Calculated properties

crystal & symmetry & case & functional & remark & result \\
\hline
SrGaOsO$_6$ & P312, No. 149 & - & r2SCAN & - & theoretical band gap 0.22 eV \\
ScTi$_4$N$_5$ & Immm, No. 71 & - & r2SCAN & - & elastic constant (C11) 533 GPa; elastic constant (C12) 129 GPa; elastic constant (C13) 169 GPa; elastic constant (C22) 571 GPa; elastic constant (C23) 133 GPa; elastic constant (C33) 531 GPa \\
MnRhPdGe & I-4m2 & - & r2SCAN & - & states at the Fermi level per eV per atom of its element (Mn 3d) 0.20; states at the Fermi level per eV per atom of its element (Rh 4d) 0.52; states at the Fermi level per eV per atom of its element (Pd 4d) 0.20; states at the Fermi level per eV per atom of its element (Ge 4s) 0.047; states at the Fermi level per eV per atom of its element (Ge 4p) 0.34 \\
RaSr3Br8 & I4/mmm & - & r2SCAN+rVV10 & - & nearest neighbours (Sr–Br) 3.21 Å; nearest neighbours (Ra–Br) 3.34 Å \\
TlAlF$_4$ (thallium tetrafluoroaluminate) & C2/c, No. 15 & - & GW (G0W0 from r2SCAN) & - & theoretical band gap 7.58 eV \\
Zr2NiRu & P4/mmm & - & r2SCAN & metallic, and in good metals electrons carry most of the heat & bulk over shear modulus 2.54; longitudinal sound speed 5.42 km/s; transverse sound speed 2.75 km/s; mean sound speed 3.08 km/s; Debye temperature 358 K; minimum lattice thermal conductivity 0.92 W/(m K) \\
Rb$_3$OsCl$_8$ & P6$_3$mc, No. 186 & - & r2SCAN+rVV10 & - & sizes of spin moments (with spin-orbit coupling, Os) 1.51 μB; net spin moment (with spin-orbit coupling) 2.90 μB per formula unit \\
BaMgAg$_2$Al & F222, No. 22 & F222 ordered phase & PET-OMAD-S (machine-learned potential) & - & bulk modulus 45 GPa \\